DFT results

Q: What does DFT (r2SCAN) give for Mo2Al (No. 139)?
A: The volume of the conventional unit cell (6 atoms) is 92.67 Å³.

Task: estimate the SevenNet-l3i5 (machine-learned potential) result for Mg2ZrGeO6 (R3).
Answer: unit cell volume (hexagonal axes) 328.9 Å³ and number of atoms in the cell 30

Task: estimate the DFT-PBEsol result for WMoN (R3m).
Answer: conventional cell volume (hexagonal axes, Z = 3) 106.7 Å³ and volume per atom 11.86 Å³

Task: estimate the r2SCAN+U result for NiGe2Te2O12 (P-1).
Answer: conventional cell volume 198.7 Å³ and number of formula units Z 1

Task: estimate the revPBE result for NaAgCl2 (No. 123).
Answer: unit cell volume 95.44 Å³ and number of atoms in the cell 4

Task: estimate the rVV10 result for C11H17NSe3 (No. 1).
Answer: cell volume V (32 atoms) 328.3 Å³ and volume per atom 10.26 Å³

Task: estimate the DFT-PBEsol result for SnSiO4 (No. 3).
Answer: cell volume V 251.7 Å³ and number of formula units Z 3

Q: What does DFT (r2SCAN) give for K2Mo2O5(SeO3)2 (No. 62)?
A: The unit-cell volume (Z = 4) is 1023 Å³.

Q: What does DFT (r2SCAN) give for Ag2BeGeSe4 (No. 82)?
A: The unit cell volume is 368.2 Å³, the number of atoms in the cell is 16 and the volume per atom is 23.01 Å³.

Q: What does PET-OMat-S (machine-learned potential) give for Fe3Co (No. 166)?
A: The unit-cell volume (hexagonal axes) is 127.9 Å³ and the number of formula units Z is 3.

Task: estimate the DFT (r2SCAN) result for Pb11Ta5O26 (C2/m).
Answer: unit cell volume 1250 Å³ and number of formula units Z 2

Task: estimate the DFT (r2SCAN) result for SmHP4O12 (No. 2).
Answer: conventional cell volume (Z = 2) 463.7 Å³

Q: What does PBEsol+D3 give for orthorhombic tridymite (SiO2) (C2221)?
A: The unit-cell volume is 320.3 Å³ and the number of formula units Z is 8.

Task: estimate the DFT-PBEsol result for Ba2ScNbS6 (No. 225).
Answer: unit cell volume 935.2 Å³, number of atoms in the cell 40 and volume per atom 23.38 Å³

Q: What does r2SCANh give for Ca3Lu2Ge3O12 (No. 230)?
A: The unit cell volume is 2048 Å³ and the number of formula units Z is 8.

Q: What does r2SCAN+rVV10 give for SrPdSn3 (I4mm)?
A: The unit-cell volume (10 atoms) is 259.4 Å³ and the volume per atom is 25.94 Å³.

Q: What does r2SCAN+rVV10 give for rock-salt PbTe (Fm-3m)?
A: The volume of the unit cell is 273.5 Å³ and the number of formula units Z is 4.

Q: What does DFT (r2SCAN) give for Tb3Ni6Al2 (No. 229)?
A: The unit cell volume (44 atoms) is 699.6 Å³ and the volume per atom is 15.90 Å³.

Q: What does GFN1-xTB (tight binding) give for ordered GaP0.4As0.4Sb0.2 (No. 119)?
A: The unit cell volume is 485.3 Å³ and the number of atoms in the cell is 20.

Task: estimate the MACE-MPA-0 (machine-learned potential) result for PbSnSSe (No. 160).
Answer: cell volume V (hexagonal axes, 12 atoms) 331.3 Å³

Q: What does hybrid DFT (HSE06) give for Ba5SrLa2In8 (I4/mmm)?
A: The volume of the conventional unit cell is 1157 Å³ and the number of atoms in the cell is 32.

Task: estimate the DFT (r2SCAN) result for 3C-Ag.
Answer: unit cell volume 69.22 Å³ and number of atoms in the cell 4

Q: What does r2SCAN+rVV10 give for YSb3Se6 (No. 11)?
A: The unit cell volume is 538.2 Å³ and the number of atoms in the cell is 20.

Task: estimate the r2SCAN+rVV10 result for Y3ZrN4 (No. 65).
Answer: unit cell volume (16 atoms) 219.8 Å³ and volume per atom 13.74 Å³

Task: estimate the MACE-MPA-0 (machine-learned potential) result for alpha-cristobalite-like CO2.
Answer: unit cell volume (12 atoms) 96.54 Å³

Task: estimate the DFT-PBEsol result for Ba2SrIn2P4 (No. 12).
Answer: unit-cell volume (18 atoms) 488.8 Å³

Q: What does r2SCAN+rVV10 give for H3TeSBr3 (No. 1)?
A: The cell volume is 742.1 Å³, the number of atoms in the cell is 32 and the volume per atom is 23.19 Å³.

Task: estimate the DFT-PBEsol result for Ca2ZrSnP2N2 (No. 10).
Answer: unit-cell volume (8 atoms) 141.3 Å³

Task: estimate the DFT (r2SCAN) result for MnCo3 (Fm-3m).
Answer: unit cell volume 184.2 Å³ and number of formula units Z 4

Task: estimate the DFT (r2SCAN) result for RbPoF5 (I4mm).
Answer: cell volume V 451.5 Å³ and number of formula units Z 2

Q: What does SevenNet-0 (machine-learned potential) give for hcp Ru?
A: The unit-cell volume is 27.90 Å³ and the number of atoms in the cell is 2.

Q: What does hybrid DFT (HSE06) give for Ba2SiGeO6 (No. 4)?
A: The unit cell volume is 334.0 Å³, the number of formula units Z is 2 and the volume per atom is 16.70 Å³.